{"formula": "CaMgAl₂Si₂N₆", "sg": "#1", "xc": "r²SCAN", "total spin moment [μB/formula unit]": 0.00}
{"formula": "Sr₂CaWO₆", "sg": "#14", "xc": "r²SCAN", "net moment [μB/formula unit]": 0.00}
{"formula": "LiFeF₆", "sg": "#149", "xc": "r²SCAN", "remark": "another spin order may be lower", "total magnetic moment per formula unit [μB]": 3.00}
{"formula": "RbCdVCl6", "sg": "C2", "xc": "r2SCAN+U+rVV10", "total spin moment [μB/formula unit]": 0.00}